First-principles data

Task: estimate the DFT-r2SCAN result for HfNF in P21/c (temp. 600 K).
Answer: median group velocity of heat-carrying phonons along the direction of highest thermal conductivity 3.0 km/s and median τ of heat-carrying phonons along the κ_max direction 0.71 ps

Q: What does r2SCAN+rVV10 give for Ca2SnBr6 in P-31m (temp. 300 K)?
A: The median group velocity of heat-carrying phonons along the direction of highest thermal conductivity is 1.2 km/s and the median τ of heat-carrying phonons along the κ_max direction is 5.3 ps.